Simulation summary

With r²SCAN, we obtain for tetragonal Sr-Zn-Sn compound SrZn$_4$Sn$_3$ (P4/mmm) a calculated density of 6.24 g/cm³.
Calculations on monoclinic KZnMnCl$_5$ (potassium zinc manganese chloride) (C2/c) with r²SCAN+U+rVV10 shifted to the HSE06 gap yield a refractive index at 589 nm for light polarized at 9° to a of 1.73, a refractive index for 589 nm light polarised parallel to the b-axis of 1.74 and a refractive index at 589 nm nearly normal to the ab plane of 1.76.
With HSE06, we obtain for tetragonal Ag$_2$CoBr$_4$ (silver cobalt bromide) (I$\bar{4}$2m) a total magnetic moment per atom of 0.43 μ_B/atom.
With HSE06, we obtain for triclinic C$_{10}$H$_{12}$O$_8$ (P$\bar{1}$) a theoretical band gap of 4.55 eV.
With r²SCAN, we obtain for Y3PtSi3 (C2/m) a G-modulus of 67.6 GPa, a Young's modulus E of 167 GPa, a Poisson's coefficient ν of 0.24, a calculated density of 6.33 g/cm³, a bulk modulus (K) of 105 GPa and an elastic anisotropy index Aᵁ of 0.13.
Calculations on Y2Co (C2/m) with r²SCAN yield an elastic constant C$_{44}$ of 28.2 GPa, an elastic constant C$_{55}$ of 29.6 GPa, an elastic constant C$_{66}$ of 32.4 GPa, an elastic constant C$_{15}$ of 5.5 GPa, an elastic constant C$_{25}$ of 1.4 GPa and an elastic constant C$_{35}$ of 7.9 GPa.
With r²SCAN with spin–orbit coupling, we obtain for InTe2Se (P21/m) (remark: The undoped crystal's own electrons and holes change the coefficient by 10 μV/K or more up to 10²¹ per cm³ at 300 K, up to 10²¹ at 600 K and up to 10²¹ at 900 K, and the second set's often at heavier doping and lower temperature too. Those values, of which some even have their sign reversed, hang on the overlap, and on giving electrons and holes the same relaxation time. r2SCAN can close a real gap) a S$_{undoped}$(300 K) with DOS scattering of 0 uV/K and a S$_{undoped}$(600 K) with DOS scattering of 0 uV/K.
With r²SCAN+rVV10 and r²SCAN, we obtain for orthorhombic ordered Hg$_{0.5}$Cd$_{0.5}$Te (Pmn2$_1$) an elastic constant C$_{11}$ of 61.0 GPa, an elastic constant C$_{12}$ of 36.7 GPa, an elastic constant C$_{13}$ of 29.3 GPa, an elastic constant C$_{22}$ of 60.4 GPa, an elastic constant C$_{23}$ of 29.3 GPa and an elastic constant C$_{33}$ of 73.3 GPa.
Calculations on tetragonal Nb-Fe-Rh compound NbFeRh$_2$ (P4/mmm) with r²SCAN yield an ε$_2$ at 0.5 eV excluding the intraband (Drude) term of 31, an ε$_2$ at 0.75 eV excluding the intraband (Drude) term of 22, an ε$_2$ at 1 eV excluding the intraband (Drude) term of 16, an ε$_2$ at 1.25 eV excluding the intraband (Drude) term of 20, an ε$_2$ at 1.5 eV excluding the intraband (Drude) term of 33 and an ε$_2$ at 2 eV excluding the intraband (Drude) term of 49.
Calculations on Ho4Ir7Ge6 (Im-3m) with r²SCAN yield a density of states at the Fermi level with spin-orbit coupling of 0.33 per eV per atom.
With r²SCAN, we obtain for the point defect Pb$_\text{Al}$ in monoclinic Ti-Zn-Al compound Ti$_5$ZnAl$_2$ (C2/m) (1 in every 8 substituted) a substitution energy of 1.23 eV.
With r²SCAN, we obtain for orthorhombic Ba-Mg-Au compound BaMg$_{10}$Au$_2$ (Fmmm) a hyperbolic spectral bandwidth Δ(ħω) of 0.00 eV and a mean imaginary dielectric constant ε₂ due to interband transitions at wavelengths of 800 to 2500 nm of 56.
Calculations on tetrarooseveltite (BiAsO$_4$) with r²SCAN yield a pressure shift rate of the highest-frequency vibrational mode of 4.5 cm-1/GPa, a mode Grüneisen parameter of the highest-frequency phonon of 0.80, a γ$_{min}$ for phonon modes with ω ≥ 50 cm-1 of -0.23 and a B of 142 GPa.
With r²SCAN, we obtain for TbZn2PN4 (I-42m) a m* of holes parallel to the (001) plane of 0.72 m_0 and a m$_h$* along c of 0.84 m_0.
Calculations on tetragonal Sc-Rh-Pt-Ga compound ScRhPtGa (I$\bar{4}$m2) with r²SCAN yield a L* value of 78, a colour parameter a* of 1, a CIELAB b* of 6 and a chroma in the CIE L*a*b* colour space of 6.
Calculations on orthorhombic C$_5$H$_9$NO$_4$ (Ibam) with r²SCAN+rVV10 yield an electron band mass of 7.90 m_0.